When hexagonal BaIn₆O₁₂Sr₂ (space group P6̄, #174) is calculated with r2SCAN (remark: without LO-TO splitting), the highest Γ-point phonon frequency is 590 1/cm. When K3DyY2O6 (space group C2/m) is calculated with r2SCAN, the K 3p electron count per atom (filled states) is 6.0, the occupied K 3p band centre relative to the VBM is -12.18 eV, the Dy 5d electron count per atom (filled states) is 1.3, the occupied Dy 5d band centre relative to the VBM is -1.59 eV, the Y 4d electron count per atom (filled states) is 1.2 and the occupied Y 4d band centre relative to the VBM is -1.55 eV. We ran r2SCAN on Pd2AuBi2 (space group Immm) and found that its EFG tensor eigenvalue Vzz for Pd is -4.83 ×10²¹ V/m², its EFG asymmetry parameter η at the Pd site is 0.69, its abs(CQ) for Pd is 77.2 MHz, its highest Pd NQR frequency is 21.5 MHz and its EFG tensor eigenvalue Vzz for Bi is 6.23 ×10²¹ V/m². We ran PBEsol on rhombohedral Al₂GaN₄Sc (space group R3m, #160) and found that its bulk modulus B0 is 179 GPa. When ScB₁₂ (100) (Fm3̄m)/MgAg (100) (Pm3̄m) is calculated with r²SCAN+rVV10, the work of separation W_sep is 2.38 J m-2, the shortest interfacial contact distance is 2.17 Å and the work function of the film minus that of the substrate is 1.57 eV. We ran r2SCAN on monoclinic FLuO (space group P2₁/c, #14) and found that its EFG tensor eigenvalue Vzz for Lu is 9.79 ×10²¹ V/m², its EFG asymmetry parameter η at the Lu site is 0.86, its abs(CQ) for Lu is 826 MHz, its highest Lu NQR frequency is 163 MHz, its EFG tensor eigenvalue Vzz for O is 0.78 ×10²¹ V/m² and its EFG asymmetry parameter η at the O site is 0.18. We ran Boltzmann equation in the hybrid HSE06 on hexagonal Ba₃MoN₃ (space group P6₃/m, #176) (remark: without scattering by electrons; metallic, and in good metals electrons carry most of the heat; the lattice part leaves out scattering by electrons, so may be too high) and found that its κph anisotropy ratio (max/min, 300 K, HSE06-BTE) is 2.34, its smallest principal value of the HSE06 BTE lattice thermal conductivity tensor at room temperature is 1.42 W/(m K) and its κl,avg (HSE06, T = 300 K) is 2.1 W/(m K). When Tl2Ag2ZrSe4 (space group C2/m) is calculated with r²SCAN+rVV10, the formation energy is -0.73 eV atom⁻¹. Experimentally, MnS (amorphous) has a formation enthalpy of -51.1 kcal/mol (298 K, precipitated). When tetragonal MnS (space group I4̄m2, #119) is calculated with SCAN+rVV10, the formation energy is -1.10 eV atom⁻¹. We ran r²SCAN with spin–orbit coupling on CB electrons in orthorhombic CdHgTe₂ (space group Pmn2₁, #31) (remark: The undoped crystal's own electrons and holes change the coefficient by 10 μV/K or more up to 10¹⁸ per cm³ at 600 K and up to 10¹⁸ at 900 K, and the second set's often at heavier doping and lower temperature too. Those values hang on the gap, and on giving electrons and holes the same relaxation time. r2SCAN usually makes a gap too narrow. HSE06 gives these bands a gap of 0.45 eV) and found that its S (600 K, doping 1e+18 cm⁻³) is -127 μV/K and its S (600 K, doping 1e+19 cm⁻³) is -77 μV/K. When CaCu3CoGe2TaO12 (space group P-1) is calculated with HSE06, the calculated bandgap is 3.32 eV. We ran r2SCAN on tetragonal In₅LuRh (space group P4/mmm, #123) and found that its average Bader volume per Lu atom is 16.5 Å^3, its average Bader volume per Rh atom is 21.2 Å^3 and its average Bader volume per In atom is 23.7 Å^3. When tetragonal Be₂La₂O₇Si (space group P4̄2₁m, #113) is calculated with r²SCAN shifted to the HSE06 gap, the zero-frequency electronic refractive index is 1.83, the electronic part of the relative permittivity (εel) is 3.34, the RI at 589 nm is 1.85, the birefringence in the long-wavelength limit is 0.028, the Δn(589 nm) is 0.030 and the Abbe number (νd) is 58. When trigonal Ga₃Ge₃S₂Sb₃Se (space group P31m, #157) is calculated with r²SCAN+D3(BJ)-ATM, the V/N is 26.5 Å³ per atom. When CaTi3Bi4 (space group Fmmm) is calculated with r2SCAN, the wavelength of the dip in R(λ) is 420 nm and the reflectivity at the dip is 44 %. We ran r2SCAN on the (111) surface of ScNiPtCu (space group Pmmm) (ending in ScNiPtCu over ScNiPtCu) and found that its Δz of surface Sc (positive away from the slab center) is 0.10 Å, its Δz of surface Pt (positive away from the slab center) is -0.05 Å, its Δz of surface Ni (positive away from the slab center) is -0.14 Å and its Δz of surface Cu (positive away from the slab center) is -0.06 Å.